DFT results

crystal; symmetry; case; experimental value; functional; remark; result
trigonal HfS₂(0001)/rhombohedral GaF₃(0001) heterojunction; -; -; -; r²SCAN+rVV10 with HSE06 band edges; -; "valence offset (film less substrate) 6.61 eV; conduction offset (film less substrate) 0.693 eV"
HfZr₂N (hafnium zirconium nitride); Immm; biaxially strained by +0.75% in the (001) plane; -; PBEsol; -; "density of states within about 0.2 eV of the Fermi level 0.577 states/eV per atom; mean Fermi velocity 3.665 10⁵ m/s; energy relative to the unstrained cell 1.930 meV/atom; mean in-plane stress, positive in tension 2.403 GPa"
glaserite-type Na₃Fe(PO₄)₂; -; -; -; r²SCAN+U; -; "electrons per atom (filled shells, Fe 3d) 5.6; band centre from the valence band top (filled shells, Fe 3d) -5.76 eV; electrons per atom (filled shells, P 3p) 1.1; band centre from the valence band top (filled shells, P 3p) -4.78 eV; electrons per atom (filled shells, O 2p) 5.1; band centre from the valence band top (filled shells, O 2p) -2.55 eV"
(COS)(CO₂)₅; P2₁; -; -; r²SCAN+rVV10; -; energy of formation -1.2 eV per atom
RhPd8; I4/mmm; -; -; r²SCAN; -; energy of formation 0.0 eV per atom
Y₃InN (yttrium indium nitride); P6₃/mmc; -; -; r²SCAN; -; "reflectance (450 nm) 40 %; reflectance (550 nm) 43 %; reflectance (633 nm) 46 %; reflectance (650 nm) 45 %"
MgAc₂O₄ (magnesium actinium oxide); I4/mmm; (100) facet, 5.9-Å-thick slab; -; r²SCAN+D4; -; surface ionization energy 3.4 eV
CeAuIn; P-62m; -; -; r²SCAN; -; calculated band gap 0.0 eV
YMgB (yttrium magnesium boride); Cmcm; -; -; r²SCAN; -; "width of hyperbolic range 0.00 eV; mean interband ε2 from 800 to 2500 nm 28"
Li2TaBiO6; R3; -; -; HSE06; -; lowest optical phonon at the zone centre (negative if imaginary) 154.5 cm⁻¹
intermetallic V₄MnFe; C2/m; -; -; r²SCAN; -; net moment 0.0 μB per atom
Heusler Co₂MnGa; -; -; ordered moment 3 μB (L21, for Mn); PBEsol; -; "density of states within about 0.4 eV of the Fermi level 0.711 states/eV per atom; spin polarisation near the Fermi level 56.77 %; largest spin moment on one atom 2.627 μB"
Y₅AlTe₄ (yttrium aluminum telluride); I4/m; (100) facet, terminated by half a plane of YTe, with YAl beneath; -; r²SCAN+rVV10; -; work function 3.5 eV
BaSi₇N₁₀; Pc; La_{Ba}, at the allowed chemical potentials that minimize its formation energy; -; r²SCAN with HSE06 band edges; further charges may be stable; formation energy with Fermi level at valence band top (charge +1) -1.90 eV
Pb₄SeBr₆; Imm2; electrons as charge carriers; -; HSE06 with spin–orbit coupling; -; "Seebeck coefficient at 300 K (doping 1e+18 per cm³) -438 μV/K; Seebeck coefficient at 300 K (doping 1e+19 per cm³) -251 μV/K; Seebeck coefficient at 300 K (doping 1e+20 per cm³) -117 μV/K; Seebeck coefficient at 300 K (doping 1e+21 per cm³) -29 μV/K"
Sr₂Bi₃Nb₃O₁₄ (strontium bismuth niobium oxide); P1̄; -; -; r²SCAN; -; "shear modulus 28 GPa; Young's modulus 73 GPa"
RaGe6N8; Imm2; -; -; r²SCAN; -; "energy above hull 0.0 meV/atom; cohesive energy 4.55 eV/atom; density 6.11 g/cm³; formation energy with spin-orbit coupling -0.343 eV/atom"
Cs₂Cu₂P₆O₁₈·8H₂O; P1̄; -; -; r²SCAN; -; magnetisation 0.039 T
Y5Zr3; Cmmm; -; -; r²SCAN; -; "colour CIELAB (L*) 79; colour CIELAB (a*) 1; colour CIELAB (b*) 0.00; colour CIELAB (C*) 1"
LaAlH₆ (lanthanum aluminum hydride); R3̄m; (112̄0) facet, terminated by 2 H, with LaAlH₂ beneath, from the bulk band edges; -; r²SCAN; -; surface electron affinity 3.1 eV
bilayer NbFeTe3; -; -; -; r²SCAN+rVV10; this method failed a lab check: work of separation; work of separation 0.338 J/m²
fibrous red elemental phosphorus; -; Si_{P}, Wyck. 2i, x/a = 0.08, y/b = 0.42, z/c = 0.07; -; HSE06; -; "transition level above valence band (+1/0) 0.91 eV; transition level below conduction band (+1/0) 1.43 eV; transition level above valence band (0/-1) 1.29 eV; transition level below conduction band (0/-1) 1.05 eV"
antifluorite disodium telluride; -; -; formation enthalpy -349.4 kJ/mol, or -1.207 eV/atom (298 K); PBE+D3; -; energy of formation -0.9 eV per atom
C₃H₅N₉O₃; P2₁; -; -; r²SCAN+rVV10; -; mean electron mass 9.10 electron masses
TiGeO₄; I4̄m2; -; -; r²SCAN; without LO-TO splitting; top optical phonon 762 cm⁻¹
Mg₇Si₄O₁₄(OH)₂; C2; -; -; optB86b-vdW; -; energy of formation -2.8 eV per atom
tetragonal TiAl(001)/orthorhombic Cu₂MgSiSe₄(110); -; -; -; r²SCAN+rVV10; -; "shortest distance across 2.53 Å; interface dipole -0.06 eV"
Zr2GaC; R-3m; -; -; r²SCAN; -; "colour CIELAB (L*) 75; colour CIELAB (a*) 0.00; colour CIELAB (b*) 0.00; colour CIELAB (C*) 0.00"
melt-quenched amorphous GeO₂–TiO₂–SiO₂–Ta₂O₅ (35.9 mol% GeO₂, 29.3 mol% TiO₂, 26.1 mol% SiO₂, 8.7 mol% Ta₂O₅); -; -; -; r²SCAN+rVV10; a learned potential made the glass; "mean Born charge (Ge) 3.61 e; mean Born charge (O) -1.97 e; mean Born charge (Si) 3.60 e; mean Born charge (Ta) 5.42 e; mean Born charge (Ti) 4.24 e"
La₂Pt₃Si (lanthanum platinum silicide); P2₁/m; -; -; r²SCAN with the coupling to phonons; -; Sommerfeld coefficient γ in r2SCAN 12.40 mJ/(mol K²)
La12Co5Ru; C2/m; -; -; r²SCAN+rVV10; -; energy of formation 0.0 eV per atom
Sr₂GaWO₆ (strontium gallium tungsten oxide); P2₁/c; -; -; HSE06; -; calculated band gap 1.4 eV